Ca3Mg2In3 intermetallic in Immm / r2SCAN meta-GGA / Vzz at the Mg nucleus: -0.27 ×10²¹ V/m² / asymmetry parameter η of the Mg EFG tensor: 0.90 / unsigned quadrupole coupling constant (QCC) of Mg: 1.29 MHz / highest zero-field quadrupole resonance frequency of the Mg nuclei: 0.347 MHz
P2S6Sr2 in P2_1/c / r2SCAN meta-GGA / Vzz at the Sr nucleus: -1.87 ×10²¹ V/m² / asymmetry parameter η of the Sr EFG tensor: 0.36 / unsigned quadrupole coupling constant (QCC) of Sr: 13.8 MHz / highest zero-field quadrupole resonance frequency of the Sr nuclei: 2.27 MHz / Vzz at the P nucleus: 0.80 ×10²¹ V/m² / asymmetry parameter η of the P EFG tensor: 0.66
SrPd3Al2 intermetallic in P6/mmm / r2SCAN meta-GGA / Vzz at the Sr nucleus: 4.09 ×10²¹ V/m² / asymmetry parameter η of the Sr EFG tensor: 0.00 / unsigned quadrupole coupling constant (QCC) of Sr: 30.1 MHz / highest zero-field quadrupole resonance frequency of the Sr nuclei: 5.02 MHz / Vzz at the Pd nucleus: -6.43 ×10²¹ V/m² / asymmetry parameter η of the Pd EFG tensor: 0.22
BaPt2Sn2 intermetallic in P2_1/m / r2SCAN meta-GGA / Vzz at the Ba nucleus: 3.02 ×10²¹ V/m² / asymmetry parameter η of the Ba EFG tensor: 0.58 / unsigned quadrupole coupling constant (QCC) of Ba: 17.3 MHz / highest zero-field quadrupole resonance frequency of the Ba nuclei: 9.10 MHz
Sr2Au15In2 intermetallic in R-3m / r2SCAN meta-GGA / Vzz at the Sr nucleus: 3.01 ×10²¹ V/m² / asymmetry parameter η of the Sr EFG tensor: 0.00 / unsigned quadrupole coupling constant (QCC) of Sr: 22.2 MHz / highest zero-field quadrupole resonance frequency of the Sr nuclei: 3.70 MHz / Vzz at the In nucleus: -9.92 ×10²¹ V/m² / asymmetry parameter η of the In EFG tensor: 0.00
La2RuIr3P4 in P-4m2 / r2SCAN meta-GGA / Vzz at the La nucleus: -0.95 ×10²¹ V/m² / asymmetry parameter η of the La EFG tensor: 0.81 / unsigned quadrupole coupling constant (QCC) of La: 4.72 MHz / highest zero-field quadrupole resonance frequency of the La nuclei: 0.941 MHz / Vzz at the Ru nucleus: -4.86 ×10²¹ V/m² / asymmetry parameter η of the Ru EFG tensor: 0.00
HfZrC (hafnium zirconium carbide) in C2/m / r2SCAN meta-GGA / Vzz at the Hf nucleus: 1.91 ×10²¹ V/m² / asymmetry parameter η of the Hf EFG tensor: 0.18 / unsigned quadrupole coupling constant (QCC) of Hf: 155 MHz / highest zero-field quadrupole resonance frequency of the Hf nuclei: 33.2 MHz / Vzz at the Zr nucleus: 1.02 ×10²¹ V/m² / asymmetry parameter η of the Zr EFG tensor: 0.28
Fe5Zn2Al intermetallic in I4/mmm / r2SCAN meta-GGA / Vzz at the Zn nucleus: -3.98 ×10²¹ V/m² / asymmetry parameter η of the Zn EFG tensor: 0.00 / unsigned quadrupole coupling constant (QCC) of Zn: 11.7 MHz / highest zero-field quadrupole resonance frequency of the Zn nuclei: 3.52 MHz / Vzz at the Al nucleus: -0.35 ×10²¹ V/m² / asymmetry parameter η of the Al EFG tensor: 0.00
Nb2RuAu intermetallic in P4/mmm / r2SCAN meta-GGA / Vzz at the Nb nucleus: 1.76 ×10²¹ V/m² / asymmetry parameter η of the Nb EFG tensor: 0.00 / unsigned quadrupole coupling constant (QCC) of Nb: 13.6 MHz / highest zero-field quadrupole resonance frequency of the Nb nuclei: 2.27 MHz / Vzz at the Ru nucleus: 7.55 ×10²¹ V/m² / asymmetry parameter η of the Ru EFG tensor: 0.00
As2BaIn2O7 in R32 / r2SCAN meta-GGA / Vzz at the Ba nucleus: -4.17 ×10²¹ V/m² / asymmetry parameter η of the Ba EFG tensor: 0.00 / unsigned quadrupole coupling constant (QCC) of Ba: 23.8 MHz / highest zero-field quadrupole resonance frequency of the Ba nuclei: 11.9 MHz / Vzz at the In nucleus: -9.11 ×10²¹ V/m² / asymmetry parameter η of the In EFG tensor: 0.00
C12H6N4O2S in P-1 / r²SCAN+rVV10 / Vzz at the S nucleus: 5.61 ×10²¹ V/m² / asymmetry parameter η of the S EFG tensor: 0.10 / unsigned quadrupole coupling constant (QCC) of S: 9.42 MHz / highest zero-field quadrupole resonance frequency of the S nuclei: 4.72 MHz
PrMnSi2 (praseodymium manganese silicide) in Cmcm / r2SCAN meta-GGA / Vzz at the Mn nucleus: 0.65 ×10²¹ V/m² / asymmetry parameter η of the Mn EFG tensor: 0.93 / unsigned quadrupole coupling constant (QCC) of Mn: 5.17 MHz / highest zero-field quadrupole resonance frequency of the Mn nuclei: 1.38 MHz